Simulation summary

BiZrO$_{4}$ (bismuth zirconium oxide) (P$\bar{1}$), (010) face, top layer half a layer of O, then half a layer of O and Bi / r2SCAN / surface formation energy: 0.82 J m⁻²
SnPtO$_{4}$ (tin platinum oxide) (Cmmm), (010) face, 6.6 Å film / MACE-MPA-0 (machine-learned potential) / surface formation energy: 0.68 J m⁻²
NaIrS$_{2}$ (sodium iridium sulfide) (R$\bar{3}$m), (0001) face / r2SCAN / surface formation energy: 0.64 J m⁻²
C$_{6}$H$_{3}$B$_{3}$F$_{9}$K$_{3}$(010) slab (P$\bar{1}$), top layer F, then KHF / r2SCAN+rVV10 / surface formation energy: 0.25 J m⁻²
Zn$_{4}$PSe$_{2}$I(110) slab (I$\bar{4}$2m) / r2SCAN / surface formation energy: 0.42 J m⁻²
ordered CdTe$_{0.75}$S$_{0.25}$(010) slab (Pmn2$_{1}$), top layer Cd$_{2}$Te$_{2}$, then CdS / r2SCAN+rVV10 / surface formation energy: 0.36 J m⁻²
ordered PbZr$_{0.5}$Ti$_{0.5}$O$_{3}$(110) slab (P4mm), top layer half a layer of Pb$_{2}$O$_{2}$, then ZrTiO$_{4}$ / r2SCAN / surface formation energy: 0.93 J m⁻²
TaIrSi (tantalum iridium silicide) (Pnma), (001) face, 10.9 Å film / HSE06 (remark: doubtful: it includes the strain energy of another functional's geometry) / surface formation energy: 3.32 J m⁻²
Cu$_{2}$SiO$_{3}$(001) slab (C2/c) / r2SCAN / surface formation energy: 0.71 J m⁻²
Sc$_{4}$Ni$_{3}$Ga intermetallic (Im$\bar{3}$m), (110) face, no spin / r2SCAN / surface formation energy: 1.38 J m⁻²
PbZrO$_{4}$ (lead zirconium oxide) (I4$_{1}$/a), (112) face, top layer 2 O, then O / r2SCAN / surface formation energy: 1.07 J m⁻²
Cs$_{2}$CdPb intermetallic (Cmcm), (310) face / r2SCAN+rVV10 / surface formation energy: 0.28 J m⁻²
CdIn intermetallic (I4$_{1}$/a), (211) face / r2SCAN / surface formation energy: 0.44 J m⁻²
KNaHgSn intermetallic (P2$_{1}$/m), (10$\bar{1}$) face / r2SCAN+rVV10 / surface formation energy: 0.33 J m⁻²
Be4TeSe3 (P3m1), (11-20) surface / r2SCAN+rVV10 / surface formation energy: 0.50 J m⁻²
GeTa$_{2}$O$_{6}$(100) slab (Cc) / r2SCAN / surface formation energy: 0.53 J m⁻²